Computed values

1. PbI2 on PtSe2: r2SCAN+rVV10 with HSE06 band edges (remark: this method failed a lab check: barrier for holes) Ev(bottom layer) - Ev(top layer) 0.972 eV